At the r2SCAN level, TaCr2Si6 in C222 shows a magnetic moment of 0.00 μB per formula unit.
At the r2SCAN level, TlPO3 in P21/c shows a magnetic moment of 0.00 μB per formula unit.